Calculations on C4H8N3O4As [P1, triclinic] (at a pressure of 0.5 GPa) with HSE06+D3(BJ) yield a calculated band gap of 4.6 eV.
Calculations on Sr2MnMoO6 [C2/c] with HSE yield a calculated band gap of 1.6 eV.
Calculations on Ag5 Ba2 Se6 Y1 [C2/m, monoclinic] with HSE yield a calculated band gap of 1.9 eV.
Calculations on As1 Fe1 O6 Ti1 [P-31c, trigonal] with HSE yield a calculated band gap of 3.2 eV.
With HSE, we obtain for the (110) surface of FeCoPt4Ni4 [P4mm] (7.5 Å film) a calculated band gap of 0.0 eV.
With WC, we obtain for Te [Pm-3m, cubic] (at a pressure of 1.5 GPa) a calculated band gap of 0.0 eV. In experiments on Te (trigonal) at ambient pressure, the band gap is 0.33 eV (300 K, direct).
Calculations on K3 O6 Rh1 Sr2 [C2/m, monoclinic] with r²SCAN yield a calculated band gap of 0.3 eV.
Calculations on ordered Ba1.5Sr0.5NF [Cm, monoclinic] with HSE yield a calculated band gap of 2.2 eV.
Calculations on Al6 Ca1 Eu2 Ge6 [P-31m, trigonal] (-3% (0001) biaxial strain) with GGA-PBEsol yield a calculated band gap of 0.0 eV.
With HSE, we obtain for Mn2 O5 V1 [C2/c, monoclinic] a calculated band gap of 1.6 eV.
With rMS-RPBEl, we obtain for Ca2 Ir3 Pb1 [R-3m, rhombohedral] a calculated band gap of 0.0 eV.
Calculations on Ba3 H6 In2 O18 P6 [R-3, rhombohedral] with HSE yield a calculated band gap of 6.9 eV.
With HSEsol, we obtain for chalcopyrite MgSnAs2 [I-42d] a calculated band gap of 1.3 eV.
With r²SCAN, we obtain for Cd1 F6 Si1 [R-3, rhombohedral] a calculated band gap of 5.9 eV.
With r2SCAN+rVV10, we obtain for Bi2InS4Cl [C2/m] a calculated band gap of 1.9 eV.
Calculations on La4 O7 Pd1 [C2/m, monoclinic] with GW (G0W0@r2SCAN) yield a calculated band gap of 2.1 eV.